compound & space group & case & functional & remark & result \\
\hline
C10H15N3O2 & P2/c & - & r2SCAN+rVV10 & - & mean Bader effective charge QB of C 0.21 e; mean Bader effective charge QB of H 0.09 e; mean Bader effective charge QB of O -0.56 e; mean Bader effective charge QB of N -0.79 e \\
K(110) in contact with Ti-terminated Ti2SnC(0001) & - & - & r2SCAN+rVV10 & - & work of separation W_sep 1.13 J/m2; work of adhesion (lesser of the work of separation and twice the metal surface energy) 0.265 J/m2; θc 0 °; film–substrate separation 3.33 Å \\
Cl13 Mo6 Na1(001) surface & P-1 & Cl termination above Cl and Cl, from the bulk band edges & HSE06 & - & VBM depth below vacuum 6.61 eV \\
Al1 Mg6 Sn1 & Amm2 & - & r2SCAN & - & electric field gradient (EFG) Vzz at aluminum nuclei 1.56 ×10²¹ V/m²; η of the EFG at Al 0.08; size of the Al NMR quadrupolar coupling CQ 5.53 MHz; maximum aluminum nuclear quadrupole resonance (NQR) frequency 1.66 MHz; electric field gradient (EFG) Vzz at tin nuclei 3.44 ×10²¹ V/m²; η of the EFG at Sn 0.82 \\
Au3 Bi4 Lu3 & I-43d & - & HSE06 & - & calculated min. direct gap 0.86 eV \\
B1 Na1 O3 Sr1 & P21/c & - & r2SCAN shifted to the HSE06 gap & - & direct absorption onset at α = 1 μm⁻¹ 6.45 eV; calculated excess of the optical onset over the energy gap 0.77 eV; direct absorption onset at α = 10 μm⁻¹ 7.57 eV; coefficient of direct absorption for 589 nm light 0.00 per μm; photovoltaic efficiency limit of a 0.5 μm film from direct optical transitions 0.0 % \\
Ba1 Dy2 S4 & Pnma & - & r2SCAN+rVV10 & - & m*h,a 0.50 mₑ; m*h,∥c 1.7 mₑ; hole effective mass along [010] 2.4 mₑ \\
Bi1 La1 Se3 & Cmcm & - & r2SCAN+rVV10 & - & calculated min. direct gap 1.15 eV; calculated Eg (with SOC) 0.29 eV \\
Eu3 O14 Sb3 Zn2 & R-3m & - & r2SCAN & - & E above hull 0.0 meV per atom; energy of cohesion 4.81 eV atom⁻¹; density ρ 7.12 g/cm3; formation energy with SOC -2.224 eV atom⁻¹ \\
Co1 F4 Rb1 & P-1 & - & HSE06 & - & calculated min. direct gap 4.14 eV \\
InWO4 & Cmmm & - & r2SCAN+U & - & square root of the per-axis mean-square displacement (MSD) of In at 298 K 0.062 Å; square root of the per-axis mean-square displacement (MSD) of W at 298 K 0.055 Å; square root of the per-axis mean-square displacement (MSD) of O at 298 K 0.076 Å \\
Cs1 Se3 Tb1 Zn1 & Cmcm & antisite Tb on the Cs sublattice & HSE06 & 4f levels left out & E(2+/1+) - E_VBM 2.16 eV; E_CBM - E(2+/1+) 0.83 eV; E(1+/0) - E_VBM 2.25 eV; E_CBM - E(1+/0) 0.74 eV; E(0/1−) - E_VBM 2.59 eV; E_CBM - E(0/1−) 0.39 eV \\